Calculated properties

When the cesium copper tin sulfide Cs$_2$Cu$_2$SnS$_4$ [#70] is calculated with DFT (r2SCAN), the unit-cell volume (Z = 8) is 2151 Å³.
We ran DFT (r2SCAN) on PdGa [P213] and found that its unit-cell volume (Z = 4) is 118.0 Å³.
We ran DFT (PBEsol) on BaBe3O4 [P-62c] and found that its unit-cell volume is 172.9 Å³ and its number of atoms in the cell is 16.
We ran DFT (PBE) on the chromium vanadium oxide CrVO$_4$ [#109] and found that its unit-cell volume (Z = 4) is 238.1 Å³ and its volume per atom is 9.923 Å³.
When Sr4BiO7 [P21] is calculated with DFT (r2SCAN), the unit-cell volume is 387.8 Å³, the number of atoms in the cell is 24 and the volume per atom is 16.16 Å³.
We ran MACE-MPA-0 (machine-learned potential) on Fe4Ni5 [I4/mmm] and found that its unit-cell volume (Z = 2) is 205.7 Å³ and its volume per atom is 11.43 Å³.
When F6 H8 N2 Ti1 [#164] is calculated with HSE06+D3, the unit-cell volume (17 atoms) is 141.8 Å³.
When intermetallic Ti$_5$Mg$_3$ [#65] is calculated with PET-OMAD-S (machine-learned potential), the unit-cell volume is 285.5 Å³, the number of atoms in the cell is 16 and the volume per atom is 17.85 Å³.
When Cd3 S3 Te2 Zn2 [#8] is calculated with PET-OMat-S (machine-learned potential), the unit-cell volume is 545.1 Å³ and the number of formula units Z is 2.
We ran r²SCAN+rVV10 on ordered Sn$_{0.5}$Ge$_{0.5}$Te [#160] and found that its unit-cell volume (hexagonal axes) is 354.5 Å³ and its number of atoms in the cell is 12.
When the cesium lead bromide CsPbBr$_3$ [#63] is calculated with r²SCAN+D3(BJ), the unit-cell volume is 751.2 Å³ and the number of formula units Z is 4.
We ran PET-OMAD-S (machine-learned potential) on ordered Zr$_{0.8}$Hf$_{0.2}$O$_2$ [#71] and found that its unit-cell volume is 322.8 Å³, its number of atoms in the cell is 30 and its volume per atom is 10.76 Å³.
When Na3TiPt2 [P4/mmm] is calculated with DFT (r2SCAN), the unit-cell volume (Z = 1) is 134.6 Å³ and the volume per atom is 22.44 Å³.
When Nb2In7C [R-3m] is calculated with DFT (r2SCAN), the unit-cell volume (hexagonal axes) is 669.0 Å³ and the number of formula units Z is 3.
We ran DFT (r2SCAN) on Pt4Cu4Al [I4/mmm] and found that its unit-cell volume (18 atoms) is 244.4 Å³.
We ran PET-MAD-S 1.6 (machine-learned potential) on KIn2ClBr2 [I4/mmm] and found that its unit-cell volume (12 atoms) is 417.9 Å³.
We ran PET-OMat-S (machine-learned potential) on intermetallic BaEu$_3$Zn$_2$ [#99] and found that its unit-cell volume is 208.1 Å³ and its number of atoms in the cell is 6.
When intermetallic Y$_3$Ni$_3$Ga$_8$ [#12] is calculated with DFT (r2SCAN), the unit-cell volume (28 atoms) is 472.6 Å³.
When 6H-CdI$_2$ [#164] is calculated with PBE+D3(BJ), the unit-cell volume is 319.4 Å³ and the number of atoms in the cell is 9.
When Ag4 O5 Te1 [#87] is calculated with SevenNet-0 (machine-learned potential), the unit-cell volume is 292.2 Å³ and the number of formula units Z is 2.
We ran DFT (LDA) on orthorhombic I [Cmce] and found that its unit-cell volume is 278.3 Å³ and its number of atoms in the cell is 8.
When CaF2 [Fm-3m] is calculated with PW91, the unit-cell volume (Z = 4) is 165.5 Å³ and the volume per atom is 13.79 Å³.
When Al2 La2 S3 Se1 [#6] is calculated with DFT (r2SCAN), the unit-cell volume is 179.3 Å³ and the number of atoms in the cell is 8.
We ran DFT (PBEsol) on intermetallic MgHf$_4$TiNi$_6$ [#44] and found that its unit-cell volume (24 atoms) is 358.2 Å³.
When intermetallic Ta$_2$Co [#140] is calculated with HSE12+SOC, the unit-cell volume (Z = 4) is 182.9 Å³.
When the manganese sulfide MnS$_2$ [#205] is calculated with SevenNet-l3i5 (machine-learned potential), the unit-cell volume is 167.6 Å³ and the number of formula units Z is 4.
We ran HSE03 on the rubidium vanadium bromide RbVBr$_3$ [#194] (remark: not the ground state) and found that its unit-cell volume (Z = 2) is 320.9 Å³.
When As4 Cd7 P12 Pd1 Si8 [#1] is calculated with r²SCANh, the unit-cell volume is 683.8 Å³ and the number of atoms in the cell is 32.
When Cd1 Pb4 S3 Se2 [#107] is calculated with MS0, the unit-cell volume (20 atoms) is 531.0 Å³.
We ran DFT (PBEsol) on C3 Ge1 Pb3 Sn1 [#6] and found that its unit-cell volume (Z = 1) is 165.7 Å³.
We ran DFT (r2SCAN) on intermetallic Sc$_3$BeZn$_2$Al$_3$ [#12] and found that its unit-cell volume (36 atoms) is 600.5 Å³ and its volume per atom is 16.68 Å³.
We ran r²SCAN+rVV10 on K2 O6 Pa1 Sb1 [#225] and found that its unit-cell volume (Z = 4) is 573.6 Å³ and its volume per atom is 14.34 Å³.